compound & symmetry & method & electrons per atom (filled shells, Tl 6s) & band centre from the valence band top (filled shells, Tl 6s) [eV] & electrons per atom (filled shells, Tl 6p) & electrons per atom (filled shells, Y 4d) & electrons per atom (filled shells, Np 6d) & electrons per atom (filled shells, Np 5f) \\
\hline
Tl2YNpSe4 & No. 10 & r2SCAN+rVV10 & 1.9 & -5.27 & 0.9 & 1.8 & 2.0 & 4.2 \\